Calculated properties

Ba2OSe (I-42d, tetragonal) was studied in r2SCAN+rVV10, where its cell volume equals 473.3 Å³ and its number of atoms in the cell equals 16. Within PET-OMAD-S (machine-learned potential), ordered In0.25Al0.75As (R3m, rhombohedral) is found to have a cell volume (hexagonal axes) of 579.7 Å³, a number of atoms in the cell of 24 and a volume per atom of 24.16 Å³. Within PET-MAD-S 1.6 (machine-learned potential), TaNbCSn (P-3m1) is found to have a cell volume (Z = 2) of 126.8 Å³. L12 Au3Pt was studied in DFT (LDA), where its cell volume (4 atoms) equals 65.26 Å³. CsCl-type AlIr was studied in PW91, where its cell volume (2 atoms) equals 27.55 Å³ and its volume per atom equals 13.77 Å³. Within PET-OMat-S (machine-learned potential), SnCdKRb (Amm2, orthorhombic) is found to have a cell volume (Z = 4) of 660.0 Å³. wurtzite ZnO was studied in r2SCAN+D4, where its cell volume (4 atoms) equals 46.80 Å³. Within DFT-r2SCAN, Zn8Ac3 (Immm, orthorhombic) is found to have a cell volume (22 atoms) of 514.8 Å³ and a volume per atom of 23.40 Å³. In3Ag5 (Amm2) was studied in HSE03, where its cell volume equals 314.4 Å³ and its number of atoms in the cell equals 16. ordered In0.25Ga0.75As (P-43m, cubic) was studied in GFN1-xTB (tight binding), where its cell volume (8 atoms) equals 194.4 Å³ and its volume per atom equals 24.30 Å³. Within DFT-r2SCAN, Li3SF (Pm-3m) is found to have a cell volume of 56.70 Å³ and a number of atoms in the cell of 5. Within PET-OMat-S (machine-learned potential), SnGe2SiSe8 (P2) is found to have a cell volume of 367.5 Å³ and a number of formula units Z of 1. ZrMoSe5 (I4mm) was studied in PET-MAD-S 1.6 (machine-learned potential), where its cell volume equals 575.4 Å³ and its number of atoms in the cell equals 14. ordered Ge0.75Sn0.25 (P-4m2, tetragonal) was studied in DFT-PBE, where its cell volume (4 atoms) equals 107.5 Å³ and its volume per atom equals 26.88 Å³. Within MACE-MPA-0 (machine-learned potential), Ga2AgAu2Sc (P-3m1, trigonal) is found to have a cell volume (Z = 1) of 108.6 Å³. AlGa3NAs3 (P3m1, trigonal) was studied in DFT-PBEsol, where its cell volume (8 atoms) equals 158.1 Å³. Within PET-OMat-S (machine-learned potential), TaMoCo3Cu (R3m) is found to have a cell volume (hexagonal axes) of 226.8 Å³ and a number of formula units Z of 3. Within DFT-r2SCAN, Na2GePoO6 (P-31c) is found to have a cell volume of 254.4 Å³ and a number of atoms in the cell of 20. Within SevenNet-l3i5 (machine-learned potential), Sc2GeSe (Pmmm, orthorhombic) is found to have a cell volume (4 atoms) of 83.83 Å³. CuSeO3 (C2/m, monoclinic) was studied in r2SCAN+rVV10, where its cell volume equals 275.0 Å³ and its number of formula units Z equals 4. NaCsS (R-3m, rhombohedral) was studied in DFT-PBEsol, where its cell volume (hexagonal axes, Z = 6) equals 601.8 Å³. Cr3WN4 (P-6m2, hexagonal) was studied in DFT-PBEsol (remark: doubtful), where its cell volume equals 68.09 Å³ and its number of atoms in the cell equals 8. CdSiN2 (R3m, rhombohedral) was studied in PBE+D4, where its cell volume (hexagonal axes) equals 147.3 Å³ and its number of atoms in the cell equals 12. PdBaPO6 (P312, trigonal) was studied in rev-vdW-DF2, where its cell volume (Z = 1) equals 122.1 Å³ and its volume per atom equals 13.56 Å³.